Formula  Space group  Theory  Result
BFeTa  P6̄2m, #189  DFT (r2SCAN)  nearest neighbours (Fe–B) 2.15 Å; nearest neighbours (Ta–B) 2.41 Å
Cu3Te4  C2/m  r2SCAN+rVV10  nearest neighbours (Cu–Cu) 2.51 Å; nearest neighbours (Cu–Te) 2.54 Å
La₂OSn₂Y₂  I4/mmm, #139  DFT (r2SCAN)  nearest neighbours (Y–O) 2.33 Å; nearest neighbours (La–O) 3.08 Å; nearest neighbours (Y–Sn) 3.25 Å
Ag₂AuCsTe₂  C2/m, #12  r2SCAN+rVV10  nearest neighbours (Au–Te) 2.64 Å; nearest neighbours (Ag–Te) 2.79 Å; nearest neighbours (Cs–Te) 3.76 Å
EuCoSiN  P4/nmm  DFT (r2SCAN)  nearest neighbours (Si–N) 1.74 Å; nearest neighbours (Co–Si) 2.23 Å; nearest neighbours (Eu–N) 2.43 Å
La5Pd2As  I4/mcm  DFT (r2SCAN)  nearest neighbours (Pd–Pd) 3.09 Å; nearest neighbours (La–Pd) 3.10 Å; nearest neighbours (La–As) 3.33 Å
BaF₂OSe₂SrTi₂  I4mm, #107  DFT (r2SCAN)  nearest neighbours (Ti–O) 2.08 Å; nearest neighbours (Sr–F) 2.49 Å; nearest neighbours (Ba–F) 2.63 Å; nearest neighbours (Ti–Se) 2.74 Å
H₂O₆Se₂Zn  P2₁/c, #14  DFT (r2SCAN)  nearest neighbours (H–O) 1.01 Å; nearest neighbours (Se–O) 1.67 Å; nearest neighbours (Zn–O) 2.05 Å